| Formula | Space group | Method | Calculated SOC-corrected minimum direct gap [eV] |
|---|---|---|---|
| RbTlB₂F₈ | No. 166 | DFT (r2SCAN) | 6.51 |
| SbAsTe₃ | No. 12 | r2SCAN+rVV10 | 0.30 |
| C₇H₆INO₄S | No. 14 | r2SCAN+rVV10 | 3.15 |
| HgAuSe | C2/m | r2SCAN+rVV10 | 0.39 |
| Nb₂PaNa₃N₆ | No. 12 | DFT (r2SCAN) | 1.66 |
| BiAg₂KCl₆ | No. 146 | r2SCAN+rVV10 | 2.11 |
| CuSrTl₂Cl₅ | No. 36 | r2SCAN+rVV10 | 2.19 |
| Ag3BiSb2S6 | P-1 | DFT (r2SCAN) | 1.11 |
| Ba₂SbI | No. 166 | r2SCAN+rVV10 | 1.14 |
| Sb2O2(CO3) | Cm | r2SCAN+rVV10 | 3.08 |
| NaSnBF₆ | No. 1 | DFT (r2SCAN) | 5.44 |
| AcTl₂SbS₄ | No. 74 | r2SCAN+rVV10 | 0.63 |